{"formula": "triclinic Au2Cu13", "sg": "P-1", "xc": "PET-OMAD-S (machine-learned potential)", "bulk modulus [GPa]": 154}
{"formula": "rhombohedral Ca3MgSnTe5", "sg": "R-3m", "xc": "DFT (r2SCAN)", "bulk modulus [GPa]": 42}
{"formula": "cubic GdIn3", "sg": "Pm-3m", "xc": "DFT (r2SCAN)", "bulk modulus [GPa]": 60}
{"formula": "trigonal PbBi4Te7", "sg": "P-3m1", "xc": "r2SCAN+rVV10", "bulk modulus [GPa]": 31}
{"formula": "NaGaCl4", "sg": "P212121", "xc": "r2SCAN+rVV10", "bulk modulus [GPa]": 17}
{"formula": "monoclinic La6Ir3Au2", "sg": "C2/m", "xc": "DFT (r2SCAN)", "bulk modulus [GPa]": 50}
{"formula": "tetragonal Ta8W", "sg": "I4/mmm", "xc": "DFT (r2SCAN)", "bulk modulus [GPa]": 213}
{"formula": "orthorhombic Sr3Cd2Sn2", "sg": "Immm", "xc": "PET-MAD-S 1.6 (machine-learned potential)", "bulk modulus [GPa]": 33}
{"formula": "rhombohedral Mn3CrO6", "sg": "R-3", "xc": "r2SCAN+U", "bulk modulus [GPa]": 196}
{"formula": "tetragonal NdBi2O4Cl", "sg": "P4/mmm", "xc": "DFT (r2SCAN)", "bulk modulus [GPa]": 73}
{"formula": "ZrSnS2Se2", "sg": "Cc", "xc": "SevenNet-l3i5 (machine-learned potential)", "bulk modulus [GPa]": 31}
{"formula": "tetragonal MnFePd6", "sg": "P4/mmm", "xc": "DFT (r2SCAN)", "bulk modulus [GPa]": 175}
{"formula": "Zr2Al3", "sg": "Fdd2", "xc": "DFT (r2SCAN)", "bulk modulus [GPa]": 115}
{"formula": "Y3AlSe6", "sg": "Cmc21", "xc": "DFT (r2SCAN)", "bulk modulus [GPa]": 58}
{"formula": "orthorhombic ZrTiCo11", "sg": "Imm2", "xc": "DFT (r2SCAN)", "bulk modulus [GPa]": 192}
{"formula": "rhombohedral Cu3Mn3S8", "sg": "R-3m", "xc": "DFT (r2SCAN)", "bulk modulus [GPa]": 85}